Computed values

r2SCAN+rVV10 predicts that NaLiHg2Cl6 [R-3] has a field gradient's asymmetry (Cl) of 0.16, a quadrupole coupling size (Cl) of 32.0 MHz and a highest NQR line (Cl) of 16.1 MHz. r2SCAN+rVV10 predicts that CsNa3Pb4Cl12 [Im-3] has a field gradient's asymmetry (Pb) of 0.00, a field gradient Vzz (Cl) of 6.58 ×10²¹ V/m², a field gradient's asymmetry (Cl) of 0.52, a quadrupole coupling size (Cl) of 13.0 MHz and a highest NQR line (Cl) of 6.78 MHz. r2SCAN gives MgHfCoRh [P4mm] a field gradient's asymmetry (Co) of 0.00, a quadrupole coupling size (Co) of 12.8 MHz, a highest NQR line (Co) of 2.75 MHz, a field gradient Vzz (Rh) of -4.32 ×10²¹ V/m² and a field gradient's asymmetry (Rh) of 0.00. r2SCAN gives Co2GaGe2 [P-3m1] a field gradient's asymmetry (Ge) of 0.00, a quadrupole coupling size (Ge) of 61.0 MHz and a highest NQR line (Ge) of 10.2 MHz.